Simulation summary

Li<sub>2</sub>AgTcCl<sub>8</sub> (C2/m, monoclinic) by DFT (r2SCAN) → V<sub>zz</sub> at the Li nucleus 0.084 ×10²¹ V/m², η<sub>Q</sub>(Li) 0.13, Li quadrupolar coupling magnitude 0.081 MHz, highest pure quadrupole resonance frequency of lithium 0.041 MHz, V<sub>zz</sub> at the Ag nucleus -5.12 ×10²¹ V/m², η<sub>Q</sub>(Ag) 0.38
Na<sub>2</sub>OsCdH<sub>6</sub> (P-3m1, trigonal) by DFT (r2SCAN) → V<sub>zz</sub> at the H nucleus 1.09 ×10²¹ V/m², η<sub>Q</sub>(H) 0.21, H quadrupolar coupling magnitude 0.075 MHz, highest pure quadrupole resonance frequency of hydrogen 0.060 MHz
RbLiPaBr<sub>6</sub> (P-31c, trigonal) by r2SCAN+rVV10 → V<sub>zz</sub> at the Rb nucleus -1.41 ×10²¹ V/m², η<sub>Q</sub>(Rb) 0.00, Rb quadrupolar coupling magnitude 4.55 MHz, highest pure quadrupole resonance frequency of rubidium 2.27 MHz, V<sub>zz</sub> at the Li nucleus -0.009 ×10²¹ V/m², η<sub>Q</sub>(Li) 0.00
Mg<sub>2</sub>CrSbO<sub>6</sub> (P2<sub>1</sub>/m, monoclinic) by r2SCAN+U → V<sub>zz</sub> at the Cr nucleus -2.02 ×10²¹ V/m², η<sub>Q</sub>(Cr) 0.44, Cr quadrupolar coupling magnitude 7.33 MHz, highest pure quadrupole resonance frequency of chromium 3.78 MHz, V<sub>zz</sub> at the Sb nucleus 15.8 ×10²¹ V/m², η<sub>Q</sub>(Sb) 0.27
La<sub>6</sub>Bi<sub>2</sub>Sb<sub>3</sub>Te (C2/m, monoclinic) by r2SCAN+rVV10 → V<sub>zz</sub> at the Bi nucleus 1.69 ×10²¹ V/m², η<sub>Q</sub>(Bi) 0.23, Bi quadrupolar coupling magnitude 17.2 MHz, highest pure quadrupole resonance frequency of bismuth 2.86 MHz, V<sub>zz</sub> at the Te nucleus -1.49 ×10²¹ V/m², η<sub>Q</sub>(Te) 0.90
SrNiSnAs (Cmcm, orthorhombic) by DFT (r2SCAN) → V<sub>zz</sub> at the Sr nucleus 2.19 ×10²¹ V/m², η<sub>Q</sub>(Sr) 0.54, Sr quadrupolar coupling magnitude 16.1 MHz, highest pure quadrupole resonance frequency of strontium 2.63 MHz, V<sub>zz</sub> at the Ni nucleus -1.28 ×10²¹ V/m², η<sub>Q</sub>(Ni) 0.42
ScMgGa (P6<sub>3</sub>/mmc, hexagonal) by DFT (r2SCAN) → V<sub>zz</sub> at the Sc nucleus -3.49 ×10²¹ V/m², η<sub>Q</sub>(Sc) 0.00, Sc quadrupolar coupling magnitude 18.6 MHz, highest pure quadrupole resonance frequency of scandium 3.98 MHz, V<sub>zz</sub> at the Mg nucleus 1.76 ×10²¹ V/m², η<sub>Q</sub>(Mg) 0.00
A-site-ordered perovskite NaCu<sub>3</sub>Ru<sub>4</sub>O<sub>12</sub> by r2SCAN+U → V<sub>zz</sub> at the Na nucleus 0.00 ×10²¹ V/m², V<sub>zz</sub> at the Cu nucleus -8.39 ×10²¹ V/m², η<sub>Q</sub>(Cu) 0.17, Cu quadrupolar coupling magnitude 44.7 MHz, highest pure quadrupole resonance frequency of copper 22.4 MHz, V<sub>zz</sub> at the Ru nucleus -0.91 ×10²¹ V/m²
SrScSb (P4/nmm) by r2SCAN+rVV10 → V<sub>zz</sub> at the Sr nucleus -0.62 ×10²¹ V/m², η<sub>Q</sub>(Sr) 0.00, Sr quadrupolar coupling magnitude 4.61 MHz, highest pure quadrupole resonance frequency of strontium 0.768 MHz, V<sub>zz</sub> at the Sc nucleus 1.29 ×10²¹ V/m², η<sub>Q</sub>(Sc) 0.00
RaUBr<sub>6</sub> (Cc, monoclinic) by r2SCAN+rVV10 → V<sub>zz</sub> at the Ra nucleus 8.33 ×10²¹ V/m², η<sub>Q</sub>(Ra) 0.13
Ba2ZnIn (P4/mmm) by DFT (r2SCAN) → V<sub>zz</sub> at the Ba nucleus -4.80 ×10²¹ V/m², η<sub>Q</sub>(Ba) 0.54, Ba quadrupolar coupling magnitude 27.4 MHz, highest pure quadrupole resonance frequency of barium 14.4 MHz, V<sub>zz</sub> at the Zn nucleus -1.18 ×10²¹ V/m², η<sub>Q</sub>(Zn) 0.00
Y2CoRh (P4/mmm) by DFT (r2SCAN) → V<sub>zz</sub> at the Rh nucleus -1.46 ×10²¹ V/m², η<sub>Q</sub>(Rh) 0.00
MgRhGe (P4/nmm, tetragonal) by DFT (r2SCAN) → V<sub>zz</sub> at the Mg nucleus -1.34 ×10²¹ V/m², η<sub>Q</sub>(Mg) 0.00, Mg quadrupolar coupling magnitude 6.46 MHz, highest pure quadrupole resonance frequency of magnesium 1.94 MHz, V<sub>zz</sub> at the Rh nucleus 1.03 ×10²¹ V/m², η<sub>Q</sub>(Rh) 0.00
Y3Sb2Se (Immm) by r2SCAN+rVV10 → V<sub>zz</sub> at the Sb nucleus -0.78 ×10²¹ V/m², η<sub>Q</sub>(Sb) 0.45, Sb quadrupolar coupling magnitude 10.3 MHz, highest pure quadrupole resonance frequency of antimony 2.97 MHz, V<sub>zz</sub> at the Se nucleus -1.86 ×10²¹ V/m², η<sub>Q</sub>(Se) 0.70
manganese phosphorus trisulfide (P2<sub>1</sub>/c, monoclinic) by DFT (r2SCAN) → V<sub>zz</sub> at the Mn nucleus -2.09 ×10²¹ V/m², η<sub>Q</sub>(Mn) 0.53, Mn quadrupolar coupling magnitude 16.6 MHz, highest pure quadrupole resonance frequency of manganese 4.76 MHz, V<sub>zz</sub> at the P nucleus -0.63 ×10²¹ V/m², η<sub>Q</sub>(P) 0.84
TiIrAl (P6<sub>3</sub>/mmc, hexagonal) by DFT (r2SCAN) → V<sub>zz</sub> at the Ti nucleus -0.50 ×10²¹ V/m², η<sub>Q</sub>(Ti) 0.00, Ti quadrupolar coupling magnitude 2.98 MHz, highest pure quadrupole resonance frequency of titanium 0.639 MHz, V<sub>zz</sub> at the Al nucleus 2.38 ×10²¹ V/m², η<sub>Q</sub>(Al) 0.00